| formula | symmetry | theory | thermal expansion at 300 K (a) [ppm/K] | thermal expansion at 300 K (b) [ppm/K] | thermal expansion at 300 K (c) [ppm/K] |
|---|---|---|---|---|---|
| BaGa₂B₂O₇ | Cmcm | r²SCAN | 6.5 | 1.6 | 12.2 |
| wurtzite-derived magnesium germanium nitride | - | r²SCAN | 3.9 | 6.4 | 3.3 |